Task: estimate the HSE result for monoclinic Ag₂PdHg₂Cl₈ [C2/m, monoclinic].
Answer: calculated bandgap 2.23 eV